Calculated properties

* Y₂AlCr₂F₁₅ (R3̄), (101̄10) slab: r2SCAN meta-GGA adsorption energy of CO calculated with this run's functional -1.11 eV, CO bond distance in the adsorbed state 1.118 Å